K2ZnSnSe4 (space group I-4) by r2SCAN+rVV10 -> total magnetic moment per atom 0.00 μ_B/atom
BaOs2P2 (space group I4/mmm) by r2SCAN+rVV10 -> ρ 9.69 g/cc, formation energy ΔE_cp relative to the most competing phases -109 meV per atom, energy of cohesion 6.09 eV atom⁻¹, density of states at the Fermi energy 0.34 per eV per atom
NaAgF3 (space group Cc) by r²SCAN -> ρ 4.33 g/cc, energy of cohesion 3.29 eV atom⁻¹
ThPd2 (space group Cmcm) by r2SCAN, from the Fermi surface -> average Drude plasma frequency 4.19 eV